DFT results

According to DFT (r2SCAN), tetragonal Ti8Sb (space group I4/mmm) has an energy above the ground-state hull of 45 meV atom⁻¹, an atomisation energy per atom of 4.60 eV per atom, a density of states at the Fermi energy of 1.11 per eV per atom, an unenhanced Sommerfeld coefficient γ of 23.58 mJ/(mol K²), a volumetric mass density of 5.29 g/cc and a ΔHf (incl. SOC) of -0.152 eV per atom.
At the DFT (r2SCAN) level, orthorhombic Zn6PdRh5 (space group Cmmm) shows an energy above the ground-state hull of 2 meV atom⁻¹, an atomisation energy per atom of 3.82 eV per atom, a density of states at the Fermi energy of 0.43 per eV per atom, an unenhanced Sommerfeld coefficient γ of 12.1 mJ/(mol K²) and a volumetric mass density of 10.48 g/cc.
At the DFT (r2SCAN) level, triclinic NiCu4Si2S7 (space group P1) shows a vib. entropy (50 K) of 38 J/(mol K), a vib. entropy (100 K) of 119 J/(mol K), a vib. entropy (200 K) of 270 J/(mol K), a vib. entropy (298 K) of 385 J/(mol K), a vib. entropy (600 K) of 610 J/(mol K) and a vib. entropy (1000 K) of 785 J/(mol K).
At the DFT (r2SCAN) level, rhombohedral Sn4AgIr2 (space group R-3m) shows an energy above the ground-state hull of 67 meV atom⁻¹, an atomisation energy per atom of 4.50 eV per atom, a density of states at the Fermi energy of 0.40 per eV per atom, an unenhanced Sommerfeld coefficient γ of 6.58 mJ/(mol K²), a volumetric mass density of 10.66 g/cc and a ΔHf (incl. SOC) of -0.177 eV per atom.
At the PBEsol+DMFT level, tetragonal Al5CuCo4 (space group P4/mmm) shows an electronic specific-heat coefficient γ of 11.91 mJ/(mol K²).
According to DFT (r2SCAN), tetragonal In4Au3PdLa2 (space group P-4m2) has an energy above the ground-state hull of 35 meV atom⁻¹, an atomisation energy per atom of 3.88 eV per atom, a density of states at the Fermi energy of 0.57 per eV per atom, an unenhanced Sommerfeld coefficient γ of 13.4 mJ/(mol K²), a volumetric mass density of 9.98 g/cc and a ΔHf (incl. SOC) of -0.714 eV per atom.
At the PBEsol+DMFT level, tetragonal Ru2BaSiP (space group I4mm) shows an electronic specific-heat coefficient γ of 4.670 mJ/(mol K²).
At the PBEsol+DMFT level, Ta2Fe3Ni (space group R-3m) shows an electronic specific-heat coefficient γ of 65.88 mJ/(mol K²).
According to r2SCAN+U, Sr4MoO6 (space group C2/c) has a constant-volume heat capacity (Cv, 50 K) of 46 J/(mol K), a constant-volume heat capacity (Cv, 100 K) of 117 J/(mol K), a constant-volume heat capacity (Cv, 200 K) of 199 J/(mol K), a constant-volume heat capacity (Cv, 298 K) of 233 J/(mol K), a constant-volume heat capacity (Cv, 600 K) of 263 J/(mol K) and a constant-volume heat capacity (Cv, 1000 K) of 270 J/(mol K).
At the PBEsol+DMFT level, layered perovskite VSr2O4 (+0.75% biaxial strain in the (001) plane) shows an electronic specific-heat coefficient γ of 36.015 mJ/(mol K²).
At the DFT (r2SCAN) level, TiNi5Zn4 (space group P4/mmm) shows an energy above the ground-state hull of 42 meV atom⁻¹, an atomisation energy per atom of 3.66 eV per atom, a density of states at the Fermi energy of 0.45 per eV per atom, an unenhanced Sommerfeld coefficient γ of 10.7 mJ/(mol K²) and a volumetric mass density of 8.42 g/cc.
According to PBEsol+DMFT, a film, in (100) orientation, of Cu2SrAs2 (about 11 Å thick (on the ordered crystal's own axes), with Ni for the outermost Cu) has an electronic specific-heat coefficient γ of 7.860 mJ/(mol K²).
According to PBEsol+DMFT, tetragonal SnTiZr2 (space group P4/mmm) has an electronic specific-heat coefficient γ of 11.728 mJ/(mol K²).
At the DFT-PBEsol level, α-MgH2 (at 1.5 GPa) shows a lowest ω_opt(Γ) (< 0 if imaginary) of 185.2 cm⁻¹, a Cp at room temperature of 35.76 J/(mol K) and an entropy (298.15 K) of 32.46 J/(mol K). Experiment gives MgH2 (P42/mnm) at ambient pressure a heat capacity of 8.443 cal/(mol K) (298 K) and a standard entropy of 31.1 J/(mol K) (single crystal, 298 K).
At the PBEsol+DMFT level, rhombohedral Al2Mo5 (space group R-3m) (on the lattice of Fe5Al2) shows an electronic specific-heat coefficient γ of 7.595 mJ/(mol K²).
At the r2SCAN, harmonic level, tetragonal In2Pt8As (space group P4/mmm) shows a r2SCAN phonon entropy Sph(298 K) of 455 J/(mol K), a highest Γ-point phonon frequency without LO-TO splitting (r2SCAN) of 226 cm⁻¹, a wavenumber of the largest imaginary mode at the r²SCAN level (written as negative, 0 if absent) of 0 cm⁻¹, a lowest zone-center optical phonon frequency from r2SCAN (imaginary modes shown as negative) of 49 cm⁻¹, a mean phonon wavenumber at the r²SCAN level of 119 cm⁻¹ and a zero-point energy (ZPE) calculated with r2SCAN of 22.1 meV atom⁻¹.
According to r2SCAN+rVV10, monoclinic ordered La3GeTe0.5Se1.5 (space group C2/m) has an energy above the ground-state hull of 28 meV atom⁻¹, an atomisation energy per atom of 5.51 eV per atom, a density of states at the Fermi energy of 0.35 per eV per atom, an unenhanced Sommerfeld coefficient γ of 4.98 mJ/(mol K²), a volumetric mass density of 6.17 g/cc and a ΔHf (incl. SOC) of -1.832 eV per atom.
At the PBEsol+DMFT level, PdAgO2 (space group Pmmm) shows an electronic specific-heat coefficient γ of 4.544 mJ/(mol K²).
According to PBEsol+DMFT, rhombohedral Al3Ni2CoPt2 (space group R3m) has an electronic specific-heat coefficient γ of 108.08 mJ/(mol K²).
According to DFT (r2SCAN), hexagonal Al3Ti3Hf (space group P63/m) has an energy above the ground-state hull of 64 meV atom⁻¹, an atomisation energy per atom of 4.82 eV per atom, a density of states at the Fermi energy of 0.48 per eV per atom, an unenhanced Sommerfeld coefficient γ of 7.91 mJ/(mol K²), a volumetric mass density of 5.64 g/cc and a ΔHf (incl. SOC) of -0.365 eV per atom.
At the DFT (r2SCAN) level, hexagonal MnCaGe3 (space group P63/mmc) shows an energy above the ground-state hull of 85 meV atom⁻¹, an atomisation energy per atom of 3.73 eV per atom, a density of states at the Fermi energy of 0.23 per eV per atom, an unenhanced Sommerfeld coefficient γ of 2.75 mJ/(mol K²) and a volumetric mass density of 5.59 g/cc.
At the PBEsol+DMFT level, orthorhombic Mn2CaC2 (space group Fddd) shows an electronic specific-heat coefficient γ of 25.120 mJ/(mol K²).
At the DFT (r2SCAN) level, rhombohedral Zn16PtSc2 (space group R3m) shows an energy above the ground-state hull of 14 meV atom⁻¹, an atomisation energy per atom of 2.24 eV per atom, a density of states at the Fermi energy of 0.33 per eV per atom, an unenhanced Sommerfeld coefficient γ of 15.0 mJ/(mol K²), a volumetric mass density of 7.80 g/cc and a ΔHf (incl. SOC) of -0.275 eV per atom.
At the DFT (r2SCAN) level, orthorhombic Ga3Sc4Si (space group Pmm2) shows an energy above the ground-state hull of 4 meV atom⁻¹, an atomisation energy per atom of 4.39 eV per atom, a density of states at the Fermi energy of 0.71 per eV per atom, an unenhanced Sommerfeld coefficient γ of 13.44 mJ/(mol K²) and a volumetric mass density of 4.45 g/cc.
At the DFT (r2SCAN) level, normal spinel In2MgS4 shows a vib. entropy (50 K) of 21.0 J/(mol K), a vib. entropy (100 K) of 64.4 J/(mol K), a vib. entropy (200 K) of 147.0 J/(mol K), a vib. entropy (298 K) of 207.2 J/(mol K), a vib. entropy (600 K) of 323.4 J/(mol K) and a vib. entropy (1000 K) of 410.9 J/(mol K).
According to DFT (r2SCAN), tetragonal Pd12MnV3 (space group P4/mmm) has an energy above the ground-state hull of 8 meV atom⁻¹, an atomisation energy per atom of 4.45 eV per atom, a density of states at the Fermi energy of 0.63 per eV per atom, an unenhanced Sommerfeld coefficient γ of 23.8 mJ/(mol K²) and a volumetric mass density of 10.51 g/cc.
At the PBEsol+DMFT level, tetragonal Zn2CuMgSe4 (space group I-42m) (-1% uniaxial strain along [100]) shows an electronic specific-heat coefficient γ of 10.024 mJ/(mol K²).
At the DFT (r2SCAN) level, orthorhombic Y4BaS6 (space group Cmcm) shows an energy above the ground-state hull of 25 meV atom⁻¹, an atomisation energy per atom of 5.68 eV per atom, a density of states at the Fermi energy of 0.31 per eV per atom, an unenhanced Sommerfeld coefficient γ of 8.0 mJ/(mol K²) and a volumetric mass density of 4.30 g/cc.
According to DFT (r2SCAN), tetragonal ZnTiHf4 (space group P4/mmm) has an energy above the ground-state hull of 52 meV atom⁻¹, an atomisation energy per atom of 5.32 eV per atom, a density of states at the Fermi energy of 0.84 per eV per atom, an unenhanced Sommerfeld coefficient γ of 11.88 mJ/(mol K²), a volumetric mass density of 11.27 g/cc and a ΔHf (incl. SOC) of -0.057 eV per atom.
According to r2SCAN+U, monoclinic VCsF4 (space group P2/c) has a vib. entropy (50 K) of 24.0 J/(mol K), a vib. entropy (100 K) of 62.4 J/(mol K), a vib. entropy (200 K) of 127.2 J/(mol K), a vib. entropy (298 K) of 175.8 J/(mol K), a vib. entropy (600 K) of 271.8 J/(mol K) and a vib. entropy (1000 K) of 346.2 J/(mol K).
According to r2SCAN+rVV10, harmonic, at constant volume, SiS2-type BeCl2 has an isochoric heat capacity at 298 K from r2SCAN harmonic lattice dynamics of 60.9 J/(mol K). In the lab, BeCl2 (β) shows a heat capacity of 14.92 cal/(mol K) (298 K).
At the DFT (r2SCAN) level, hexagonal Sn3CoZr5 (space group P63/mcm) shows an energy above the ground-state hull of 1 meV atom⁻¹, an atomisation energy per atom of 5.35 eV per atom, a density of states at the Fermi energy of 0.73 per eV per atom, an unenhanced Sommerfeld coefficient γ of 15.48 mJ/(mol K²), a volumetric mass density of 7.62 g/cc and a ΔHf (incl. SOC) of -0.577 eV per atom.